Formula & Space group & Theory & Result \\
\hline
CrNiAs & P-62m & PBEsol & resistivity at 300 K with current parallel to a 130 uOhm cm; electrical resistivity along the c axis at 300 K 56 uOhm cm \\
La2Rh4GaGe3 & P-4m2 & r2SCAN & resistivity at 300 K with current parallel to a 57 uOhm cm; electrical resistivity along the c axis at 300 K 230 uOhm cm \\
Nb6Zn7 & R-3m & r2SCAN & resistivity at 300 K with current parallel to a 64 uOhm cm; electrical resistivity along the c axis at 300 K 34 uOhm cm \\
HfTi2O & Cmmm & r2SCAN & resistivity at 300 K with current parallel to a 15 uOhm cm; 300 K resistivity in the b direction 27 uOhm cm; electrical resistivity along the c axis at 300 K 35 uOhm cm \\
Ti4SiN2 & Cmcm & r2SCAN & resistivity at 300 K with current parallel to a 29 uOhm cm; 300 K resistivity in the b direction 98 uOhm cm; electrical resistivity along the c axis at 300 K 55 uOhm cm \\
Ba4PtGa3 & Pmm2 & PBEsol + spin-orbit coupling & resistivity at 300 K with current parallel to a 120 uOhm cm; 300 K resistivity in the b direction 220 uOhm cm; electrical resistivity along the c axis at 300 K 390 uOhm cm \\
CaMnCoGe2 & I-4m2 & PBEsol & resistivity at 300 K with current parallel to a 30 uOhm cm; electrical resistivity along the c axis at 300 K 23 uOhm cm \\
EuPdIn2 & Cmcm & PBEsol & resistivity at 300 K with current parallel to a 21 uOhm cm; 300 K resistivity in the b direction 22 uOhm cm; electrical resistivity along the c axis at 300 K 18 uOhm cm \\